First-principles data

[r2SCAN] YGeTe (space group P4/nmm): ρ = 6.27 g/cm^3, cohesive energy (E_coh) = 4.44 eV/atom, density of states at the Fermi energy = 0.47 per eV per atom
[r2SCAN] Cs₃AgO₂ (space group C2/c): ρ = 5.02 g/cm^3, cohesive energy (E_coh) = 2.78 eV/atom
[r2SCAN+rVV10] PtSeS (space group F4̄3m): ρ = 7.76 g/cm^3, energy relative to competing phases = 15 meV atom⁻¹, cohesive energy (E_coh) = 4.40 eV/atom
[PBE] TaWTe (space group P4/nmm): ρ = 12.67 g/cm^3, energy relative to competing phases = 197 meV atom⁻¹, cohesive energy (E_coh) = 6.36 eV/atom, density of states at the Fermi energy = 0.53 per eV per atom